PBEsol+DMFT predicts that Fe1 Ni1 Se4 (P2_1/c, No. 14) has a Sommerfeld coefficient γ of 18.534 mJ/(mol K²).
PBEsol+DMFT gives C1 Mo3 N3 Zr1 (P3m1, No. 156) a Sommerfeld coefficient γ of 7.840 mJ/(mol K²).
DFT (r2SCAN) gives Yb2FeC4 (Ibam) an energy above hull (E_hull) of 26 meV/atom, an E_coh of 5.82 eV atom⁻¹, a D(E_F) of 0.74 per eV per atom, a bare Sommerfeld coefficient of 12.25 mJ/(mol K²), a ρ of 8.29 g/cm^3 and a heat of formation with spin-orbit effects included of -0.247 eV atom⁻¹.
PBEsol+DMFT predicts that In1 N2 V4 Zn1 (P-6m2, No. 187) has a Sommerfeld coefficient γ of 19.328 mJ/(mol K²).
PBEsol+DMFT predicts that TiPt5P (P4/mmm) (+2% biaxial strain in the (001) plane) has a Sommerfeld coefficient γ of 12.138 mJ/(mol K²).
DFT (r2SCAN) predicts that Ba2MoO5 (Pna21) has a constant-volume heat capacity (Cv, 50 K) of 43.2 J/(mol K), a constant-volume heat capacity (Cv, 100 K) of 86.4 J/(mol K), a constant-volume heat capacity (Cv, 200 K) of 136.0 J/(mol K), a constant-volume heat capacity (Cv, 298 K) of 160.8 J/(mol K), a constant-volume heat capacity (Cv, 600 K) of 187.2 J/(mol K) and a constant-volume heat capacity (Cv, 1000 K) of 195.2 J/(mol K).
r2SCAN+rVV10 predicts that TlRe3Se4Cl2 (P-1) has a constant-volume heat capacity (Cv, 50 K) of 73 J/(mol K), a constant-volume heat capacity (Cv, 100 K) of 152 J/(mol K), a constant-volume heat capacity (Cv, 200 K) of 215 J/(mol K), a constant-volume heat capacity (Cv, 298 K) of 233 J/(mol K), a constant-volume heat capacity (Cv, 600 K) of 245 J/(mol K) and a constant-volume heat capacity (Cv, 1000 K) of 248 J/(mol K).
DFT (r2SCAN) predicts that Au1 Ni1 Pd1 Ti1 (I-4m2, No. 119) has an energy above hull (E_hull) of 54 meV/atom, an E_coh of 4.67 eV atom⁻¹, a D(E_F) of 0.37 per eV per atom, a bare Sommerfeld coefficient of 3.52 mJ/(mol K²), a ρ of 11.85 g/cm^3 and a heat of formation with spin-orbit effects included of -0.474 eV atom⁻¹.
DFT (r2SCAN) gives double perovskite Ca2ScNbO6 a constant-volume heat capacity (Cv, 50 K) of 22 J/(mol K), a constant-volume heat capacity (Cv, 100 K) of 77 J/(mol K), a constant-volume heat capacity (Cv, 200 K) of 158 J/(mol K), a constant-volume heat capacity (Cv, 298 K) of 196 J/(mol K), a constant-volume heat capacity (Cv, 600 K) of 233 J/(mol K) and a constant-volume heat capacity (Cv, 1000 K) of 243 J/(mol K).
DFT (r2SCAN) predicts that B4 Ta1 V2 (Immm, No. 71) has an energy above hull (E_hull) of 10 meV/atom, an E_coh of 6.86 eV atom⁻¹, a D(E_F) of 0.37 per eV per atom, a bare Sommerfeld coefficient of 6.09 mJ/(mol K²), a ρ of 8.52 g/cm^3 and a heat of formation with spin-orbit effects included of -0.851 eV atom⁻¹.
DFT (r2SCAN) predicts that LaCu2F6 (C2/m) has a constant-volume heat capacity (Cv, 50 K) of 56.7 J/(mol K), a constant-volume heat capacity (Cv, 100 K) of 120.6 J/(mol K), a constant-volume heat capacity (Cv, 200 K) of 181.8 J/(mol K), a constant-volume heat capacity (Cv, 298 K) of 202.5 J/(mol K), a constant-volume heat capacity (Cv, 600 K) of 218.7 J/(mol K) and a constant-volume heat capacity (Cv, 1000 K) of 222.3 J/(mol K).
DFT (r2SCAN) predicts that B2 Os1 Pu1 (Pnma, No. 62) has an energy above hull (E_hull) of 0.0 meV/atom, an E_coh of 6.45 eV atom⁻¹, a D(E_F) of 0.43 per eV per atom, a bare Sommerfeld coefficient of 4.04 mJ/(mol K²), a ρ of 15.11 g/cm^3 and a heat of formation with spin-orbit effects included of -0.547 eV atom⁻¹.
r2SCAN with the coupling to phonons predicts that Ti3GeC2 (P63/mmc) has a r2SCAN electronic specific heat coefficient γ, including any spin-orbit correction of 5.75 mJ/(mol K²). Measurements on it find a Sommerfeld coefficient of 6.42 mJ/(mol K²) (MAX phase, low-temperature heat capacity).
DFT (r2SCAN) predicts that NiPd8Ga2 (C2/m) has an energy above hull (E_hull) of 48 meV/atom, an E_coh of 4.25 eV atom⁻¹, a D(E_F) of 0.55 per eV per atom, a bare Sommerfeld coefficient of 14.3 mJ/(mol K²) and a ρ of 10.93 g/cm^3.
r2SCAN+rVV10 gives Br4 In1 Na1 (P2_12_12_1, No. 19) a constant-volume heat capacity (Cv, 50 K) of 84.0 J/(mol K), a constant-volume heat capacity (Cv, 100 K) of 120.0 J/(mol K), a constant-volume heat capacity (Cv, 200 K) of 140.4 J/(mol K), a constant-volume heat capacity (Cv, 298 K) of 145.2 J/(mol K), a constant-volume heat capacity (Cv, 600 K) of 148.8 J/(mol K) and a constant-volume heat capacity (Cv, 1000 K) of 149.4 J/(mol K).
DFT (r2SCAN) predicts that Ag1 Si2 Y5 (I4/mcm, No. 140) has an energy above hull (E_hull) of 35 meV/atom, an E_coh of 4.67 eV atom⁻¹, a D(E_F) of 0.61 per eV per atom, a bare Sommerfeld coefficient of 11.52 mJ/(mol K²) and a ρ of 4.99 g/cm^3.
PBEsol+DMFT predicts that Al1 Nb4 Ti5 (P4/mmm, No. 123) has a Sommerfeld coefficient γ of 51.95 mJ/(mol K²).
DFT (r2SCAN) predicts that Co1 Mo1 Ni4 (C2/m, No. 12) has an energy above hull (E_hull) of 63 meV/atom, an E_coh of 4.81 eV atom⁻¹, a D(E_F) of 0.65 per eV per atom, a bare Sommerfeld coefficient of 9.24 mJ/(mol K²) and a ρ of 9.54 g/cm^3.
DFT (r2SCAN) gives O3 Sr1 (Aea2, No. 41) a constant-volume heat capacity (Cv, 50 K) of 18.8 J/(mol K), a constant-volume heat capacity (Cv, 100 K) of 42.4 J/(mol K), a constant-volume heat capacity (Cv, 200 K) of 66.8 J/(mol K), a constant-volume heat capacity (Cv, 298 K) of 78.4 J/(mol K), a constant-volume heat capacity (Cv, 600 K) of 92.4 J/(mol K) and a constant-volume heat capacity (Cv, 1000 K) of 96.8 J/(mol K).
DFT (r2SCAN) predicts that YCuIn (P-62m) has a vibrational contribution to the entropy at 50 K of 13.8 J/(mol K), a vibrational contribution to the entropy at 100 K of 44.7 J/(mol K), a vibrational contribution to the entropy at 200 K of 89.1 J/(mol K), a vibrational contribution to the entropy at 298 K of 117.6 J/(mol K), a vibrational contribution to the entropy at 600 K of 169.2 J/(mol K) and a vibrational contribution to the entropy at 1000 K of 207.0 J/(mol K).
r2SCAN+rVV10 predicts that amorphous Ga0.18As0.06Te0.76 (remark: a learned potential made the glass) has a vibrational entropy S_vib at 300 K of 5.74 k_B per atom and a ZPE of 19.6 meV/atom.
DFT (r2SCAN) predicts that Ti5Se4 (I4/m) has a constant-volume heat capacity (Cv, 50 K) of 43.2 J/(mol K), a constant-volume heat capacity (Cv, 100 K) of 122.4 J/(mol K), a constant-volume heat capacity (Cv, 200 K) of 188.1 J/(mol K), a constant-volume heat capacity (Cv, 298 K) of 207.0 J/(mol K), a constant-volume heat capacity (Cv, 600 K) of 219.6 J/(mol K) and a constant-volume heat capacity (Cv, 1000 K) of 223.2 J/(mol K).
DFT (r2SCAN) predicts that double perovskite Sr2LuIrO6 has an energy above hull (E_hull) of 0.0 meV/atom, an E_coh of 5.83 eV atom⁻¹, a D(E_F) of 0.32 per eV per atom, a bare Sommerfeld coefficient of 7.5 mJ/(mol K²), a ρ of 7.92 g/cm^3 and a heat of formation with spin-orbit effects included of -2.634 eV atom⁻¹.
r2SCAN+U gives CaLaFeTiO6 (Pc) a vibrational contribution to the entropy at 50 K of 11 J/(mol K), a vibrational contribution to the entropy at 100 K of 46 J/(mol K), a vibrational contribution to the entropy at 200 K of 130 J/(mol K), a vibrational contribution to the entropy at 298 K of 202 J/(mol K), a vibrational contribution to the entropy at 600 K of 356 J/(mol K) and a vibrational contribution to the entropy at 1000 K of 478 J/(mol K).
DFT (r2SCAN) predicts that Al1 Mg1 Y1 (P-62m, No. 189) has a vibrational contribution to the entropy at 50 K of 6.6 J/(mol K), a vibrational contribution to the entropy at 100 K of 26.4 J/(mol K), a vibrational contribution to the entropy at 200 K of 63.9 J/(mol K), a vibrational contribution to the entropy at 298 K of 90.6 J/(mol K), a vibrational contribution to the entropy at 600 K of 140.7 J/(mol K) and a vibrational contribution to the entropy at 1000 K of 178.5 J/(mol K).
DFT (r2SCAN) gives La12Ga5Sn (Immm) an energy above hull (E_hull) of 39 meV/atom, an E_coh of 4.09 eV atom⁻¹, a D(E_F) of 0.82 per eV per atom, a bare Sommerfeld coefficient of 34.7 mJ/(mol K²), a ρ of 6.10 g/cm^3 and a heat of formation with spin-orbit effects included of -0.505 eV atom⁻¹.
DFT (r2SCAN) gives Ag1 Mg2 Pd3 (P-3m1, No. 164) an energy above hull (E_hull) of 1 meV/atom, an E_coh of 3.64 eV atom⁻¹, a D(E_F) of 0.29 per eV per atom, a bare Sommerfeld coefficient of 4.14 mJ/(mol K²) and a ρ of 8.37 g/cm^3.
DFT (r2SCAN) gives Pt12Al3Sb (P4/mmm) an energy above hull (E_hull) of 23 meV/atom, an E_coh of 5.69 eV atom⁻¹, a D(E_F) of 0.44 per eV per atom, a bare Sommerfeld coefficient of 16.6 mJ/(mol K²), a ρ of 17.39 g/cm^3 and a heat of formation with spin-orbit effects included of -0.568 eV atom⁻¹.
PBEsol+DMFT gives Co1 Pt1 (I4_1/amd, No. 141) a Sommerfeld coefficient γ of 29.14 mJ/(mol K²).
PBEsol+DMFT gives Ba1 O6 Ru2 Sr1 (Imm2, No. 44) (uniaxial strain ∥ [001]: +1.5%) a Sommerfeld coefficient γ of 72.55 mJ/(mol K²).
DFT (r2SCAN) gives Ba1 C1 Cl1 N1 S1 (P2_1/m, No. 11) a vibrational contribution to the entropy at 50 K of 21.5 J/(mol K), a vibrational contribution to the entropy at 100 K of 60.0 J/(mol K), a vibrational contribution to the entropy at 200 K of 117.5 J/(mol K), a vibrational contribution to the entropy at 298 K of 156.5 J/(mol K), a vibrational contribution to the entropy at 600 K of 232.0 J/(mol K) and a vibrational contribution to the entropy at 1000 K of 291.0 J/(mol K).
DFT (r2SCAN) predicts that Co2 Hf6 Pt1 (Immm, No. 71) has an energy above hull (E_hull) of 55 meV/atom, an E_coh of 6.33 eV atom⁻¹, a D(E_F) of 0.63 per eV per atom, a bare Sommerfeld coefficient of 13.41 mJ/(mol K²), a ρ of 13.74 g/cm^3 and a heat of formation with spin-orbit effects included of -0.420 eV atom⁻¹.